Computed values

r2SCAN predicts that cubic ScPdCuGa [F4̄3m] has a unit cell volume of 244.6 Å³, a number of formula units Z of 4 and a volume per atom of 15.29 Å³.
r2SCAN+rVV10 gives C13H9NOS [P21] a cell volume (50 atoms) of 485.5 Å³.
OFR2 predicts that tetragonal Pt₃Cu [P4/mmm] has a unit-cell volume (4 atoms) of 56.90 Å³ and a volume per atom of 14.22 Å³.
HSE06 gives 3R-AgScO₂ a unit-cell volume (hexagonal axes, Z = 3) of 166.2 Å³.
PBEsol predicts that BAl2N3 [P3m1] has a volume of the conventional unit cell (Z = 1) of 53.89 Å³ and a volume per atom of 8.982 Å³.
PBE+D3(BJ) predicts that cubic InS (indium monosulfide) [Fm3̄m] has a volume of the unit cell (8 atoms) of 177.0 Å³.
PBE predicts that CrRh3Pb3Sn2 [Fmmm] has a volume of the conventional unit cell of 1522 Å³ and a number of formula units Z of 8.
MACE-MPA-0 (machine-learned potential) predicts that orthorhombic Fe₂PtPd [Pmmm] has a unit cell volume (4 atoms) of 56.29 Å³ and a volume per atom of 14.07 Å³.
r2SCAN+SOC gives tetragonal Ca₃MgCdAl [I4/mmm] a volume of the unit cell (Z = 4) of 671.2 Å³ and a volume per atom of 27.97 Å³.
LDA predicts that NbS2Cl2 [C2/m] has a unit cell volume of 406.0 Å³ and a number of formula units Z of 4.
PBEsol gives trigonal InGaAlSb₃ [P3m1] a volume of the conventional unit cell (Z = 1) of 184.9 Å³.
PET-OMAD-S+D3(BJ) (machine-learned potential) gives Sb2SeTe2 [R3m] a unit cell volume (hexagonal axes, 15 atoms) of 417.7 Å³.
PBEsol gives orthorhombic Nb₃Al₂Mo₃ [Immm] a unit-cell volume of 256.7 Å³ and a number of atoms in the cell of 16.
r2SCAN gives cubic Ca₆TiO₈ [Fm3̄m] a unit-cell volume (Z = 4) of 834.6 Å³.
MS2 gives Mg2Si [Fm-3m] a volume of the unit cell (Z = 4) of 252.4 Å³.
PET-OMat-S (machine-learned potential) gives cubic IrPd₃ [Pm3̄m] a conventional cell volume of 59.92 Å³ and a number of atoms in the cell of 4.